First-principles data

Within HISS, LaRu2In2B in P4/mmm is found to have a cell volume of 110.3 Å³ and a number of atoms in the cell of 6. Cu2B2STeSe2 in C2 was studied in DFT-r2SCAN, where its cell volume V equals 276.0 Å³ and its number of atoms in the cell equals 16. Ge2Se6Sn in No. 15 was studied in r2SCAN+rVV10, where its volume of the conventional unit cell equals 1010 Å³ and its number of formula units Z equals 4. CeGa4Sr in No. 191 was studied in DFT-r2SCAN, where its volume of the conventional unit cell (6 atoms) equals 145.5 Å³ and its volume per atom equals 24.25 Å³. Within DFT-r2SCAN, Nb2W2AlC3 in P63/mmc is found to have a cell volume V (Z = 2) of 199.4 Å³ and a volume per atom of 12.46 Å³. Within DFT-r2SCAN, CrGeO7Th in No. 160 is found to have a unit cell volume (hexagonal axes) of 685.8 Å³ and a number of atoms in the cell of 30. ordered In0.6Al0.4As in No. 119 was studied in DFT-PBEsol, where its volume of the conventional unit cell (20 atoms) equals 518.2 Å³. Within r2SCAN+rVV10, La2Ni2Se5 in No. 11 is found to have a unit cell volume of 394.9 Å³, a number of formula units Z of 2 and a volume per atom of 21.94 Å³. O5SiW in No. 107 was studied in LDA+U, where its volume of the conventional unit cell equals 204.3 Å³ and its number of formula units Z equals 2. IrW3 in No. 223 was studied in LAK, where its unit cell volume equals 125.7 Å³ and its number of formula units Z equals 2. Within PET-OMat-S (machine-learned potential), Y4Os2Ni2SiGe7 in Cm is found to have a unit cell volume of 600.8 Å³ and a number of formula units Z of 2. Cs2S2Se in No. 36 was studied in DFT-r2SCAN, where its unit cell volume equals 715.5 Å³, its number of atoms in the cell equals 20 and its volume per atom equals 35.78 Å³. AgAsFe in No. 129 was studied in DFT-PBEsol, where its unit cell volume (6 atoms) equals 88.69 Å³ and its volume per atom equals 14.78 Å³. Within r2SCAN+rVV10, HfO4Pb2 in No. 41 is found to have a volume of the unit cell of 437.1 Å³ and a number of formula units Z of 4. SrCaAl4 in F-43m was studied in DFT-r2SCAN, where its cell volume (24 atoms) equals 536.6 Å³ and its volume per atom equals 22.36 Å³. PdSn4 in No. 68 was studied in MACE-MPA-0 (machine-learned potential), where its cell volume (Z = 4) equals 492.5 Å³.